First-principles data

hexagonal PtZn2Ge (P6_3/mmc) by GGA-PBEsol -> unit-cell volume 125.4 Å³, number of atoms in the cell 8, volume per atom 15.68 Å³
tetragonal LiVN2 (I-42d) by r²SCAN -> unit-cell volume (16 atoms) 179.8 Å³
hexagonal HfPd2Al (P6_3/mmc) by LAK -> unit-cell volume (Z = 2) 139.5 Å³, volume per atom 17.43 Å³
orthorhombic LaNi4Ir (Cmmm) by r²SCAN -> unit-cell volume 176.5 Å³, number of formula units Z 2
orthorhombic Zr2ZnIn (Cmmm) by GGA-PBEsol -> unit-cell volume (Z = 2) 157.0 Å³, volume per atom 19.63 Å³
tetragonal Nb3Pt2 (I4/mmm) by r²SCAN -> unit-cell volume (Z = 2) 170.6 Å³, volume per atom 17.06 Å³
LiScAl2 (P4/mmm) by r²SCAN+rVV10 -> unit-cell volume 70.60 Å³, number of atoms in the cell 4, volume per atom 17.65 Å³
tetragonal Ta4C2N (I4/mmm) by r²SCAN -> unit-cell volume (Z = 2) 170.1 Å³
tetragonal TbRu2P2 (I4/mmm) by r²SCAN -> unit-cell volume 156.2 Å³, number of atoms in the cell 10
monoclinic Li3PSSe3 (Cm) by optB88-vdW -> unit-cell volume (Z = 2) 360.0 Å³
tetragonal Li6Cd5SnSb4 (I-4) by r²SCAN+rVV10 -> unit-cell volume (Z = 2) 744.6 Å³
tetragonal Sr5Co2MoO10 (I4/mmm) by PBE+U -> unit-cell volume (36 atoms) 513.4 Å³, volume per atom 14.26 Å³
half-Heusler ScRhTe by rev-vdW-DF2 -> unit-cell volume 252.9 Å³, number of atoms in the cell 12
tetragonal Hf2ZrGeO8 (P-4m2) by SevenNet-l3i5 (machine-learned potential) -> unit-cell volume (Z = 1) 134.4 Å³, volume per atom 11.20 Å³
orthorhombic Rb2NaAgTiS4 (C222) by r²SCAN -> unit-cell volume 514.3 Å³, number of formula units Z 2, volume per atom 28.57 Å³
cubic Mo7Si (Pm-3) by r²SCAN -> unit-cell volume (8 atoms) 122.3 Å³